When B$_{3}$PAsSb (#156) ((0001)-plane biaxial strain: -0.75%) is calculated with DFT-PBEsol, the energy relative to the unstrained cell is 1.764 meV/atom and the mean in-plane stress, positive in tension is -2.620 GPa.
We ran LDA+SOC on PdSe2 (Pa-3) (-1% uniaxial strain along [010]) and found that its energy relative to the unstrained cell is 0.073 meV/atom and its uniaxial stress, positive in tension is -0.477 GPa.
When LaCN$_{2}$Cl (#11) ((001)-plane biaxial strain: -3.6%) is calculated with DFT-PBEsol, the energy relative to the unstrained cell is 28.06 meV/atom and the mean in-plane stress, positive in tension is -8.198 GPa.
When antiperovskite Ca3SnO (Pm-3m) (+1.5% uniaxial strain along [111]) is calculated with WC, the energy relative to the unstrained cell is 1.934 meV/atom and the uniaxial stress, positive in tension is 1.879 GPa.
We ran TM on wurtzite boron monophosphide ((10$\bar{1}$0)-plane biaxial strain: +1%) and found that its energy relative to the unstrained cell is 3.157 meV/atom and its mean in-plane stress, positive in tension is 4.468 GPa.
We ran rVV10 on pyrophyllite dehydroxylate (Al$_{2}$Si$_{4}$O$_{11}$) ((001)-plane biaxial strain: +0.75%) and found that its energy relative to the unstrained cell is 1.251 meV/atom and its mean in-plane stress, positive in tension is 2.052 GPa.
We ran rigid-ion Morse (force field) on LiNbO3-type MgTiO3 (R3c) (-1% biaxial strain in the (0001) plane) and found that its energy relative to the unstrained cell is 2.549 meV/atom and its mean in-plane stress, positive in tension is -3.991 GPa.
We ran PET-OMAD-S (machine-learned potential) on Sr$_{4}$GeTeI$_{2}$ (#10) (+3% strain along [100], no Poisson relaxation) and found that its energy relative to the unstrained cell is 4.204 meV/atom and its uniaxial stress, positive in tension is 1.175 GPa.
We ran PET-MAD-S 1.6 (machine-learned potential) on Ca$_{2}$SSe (#166) (-0.75% strain applied along the [0001] axis) and found that its energy relative to the unstrained cell is 0.330 meV/atom and its uniaxial stress, positive in tension is -0.551 GPa.
When C$_{8}$H$_{9}$NSe (#2) ((001)-plane biaxial strain: +1.5%) is calculated with rVV10, the energy relative to the unstrained cell is 0.087 meV/atom and the mean in-plane stress, positive in tension is 0.105 GPa.
When Co$_{2}$FeTi$_{2}$ (#71) (+2% strain along [001], no Poisson relaxation) is calculated with SevenNet-l3i5 (machine-learned potential), the energy relative to the unstrained cell is 3.502 meV/atom and the uniaxial stress, positive in tension is 4.083 GPa.
When In$_{5}$P$_{3}$Sb$_{2}$ (#44) ((001)-plane biaxial strain: +1.5%) is calculated with GAM, the energy relative to the unstrained cell is 2.821 meV/atom and the mean in-plane stress, positive in tension is 0.990 GPa.
We ran Stillinger-Weber (force field) on ZnTe (P6422) (+0.75% uniaxial strain along [0001]) (remark: doubtful: it relaxed to a cell whose proportions differ from the given one's by over 8%) and found that its energy relative to the unstrained cell is 0.260 meV/atom and its uniaxial stress, positive in tension is 0.434 GPa.
When 3R-MoS2 (R3m) (+3% uniaxial strain along [11-20]) is calculated with rev-vdW-DF2, the energy relative to the unstrained cell is 9.272 meV/atom and the uniaxial stress, positive in tension is 5.436 GPa.
We ran PET-OMat-S (machine-learned potential) on Ni$_{3}$IrTi$_{4}$ (#166) ((0001) biaxial strain, ε$_{∥}$ = +1.6%, ε$_{⊥}$ = 0) and found that its energy relative to the unstrained cell is 8.181 meV/atom and its mean in-plane stress, positive in tension is 5.664 GPa.
When ScRuZn5 (P4/mmm) (+2.4% biaxial strain in the (001) plane, other dimensions held) is calculated with MS-PBEl (remark: doubtful: the differences between the cells may be largely numerical noise or rounding), the energy relative to the unstrained cell is 12.84 meV/atom and the mean in-plane stress, positive in tension is 5.498 GPa.